Calculated properties

## MnSi(BO3)2 (space group R-3)
r²SCAN+U results
in-plane (ab) electron effective mass: 10 m₀
electron effective mass along c: 8.0 m₀

## C15H10CsNO5 (space group P2_1)
r²SCAN+rVV10 results
electron effective mass along the a axis: 3.2 m₀
electron mass parallel to the b-axis: 5.0 m₀

## Br6 K1 Pb1 Sc1 (space group P-31c)
r²SCAN+rVV10 results
in-plane (ab) electron effective mass: 23 m₀

## Tl2VBr2Cl4 (space group C2/m)
r²SCAN+U+rVV10 results
electron effective mass perpendicular to the bc plane: 3.0 m₀
electron effective mass along c: 3.2 m₀
electron mass parallel to the b-axis: 41 m₀

## C7H5AlCl2O2 (space group P-1)
r²SCAN+rVV10 results
electron effective mass me* at 11° from the (001) normal: 3.4 m₀
conduction-band effective mass at 7° to the b direction: 9.0 m₀
electron effective mass along a direction 10° from [100]: 26 m₀

## CuSeO3 (space group Pbca)
r²SCAN results
electron effective mass along the a axis: 2.4 m₀
electron mass parallel to the b-axis: 5.1 m₀
electron effective mass along c: 25 m₀

## Gd2 O7 W2 (space group I4_1/a)
r²SCAN+U results
in-plane (ab) electron effective mass: 1.5 m₀
electron effective mass along c: 2.3 m₀

## C5H5F3N2O3 (space group P2_1/c)
r²SCAN+rVV10 results
electron effective mass along a direction 2° from [100]: 2.3 m₀
electron mass parallel to the b-axis: 11 m₀
electron effective mass me* at 2° from the (001) normal: 12 m₀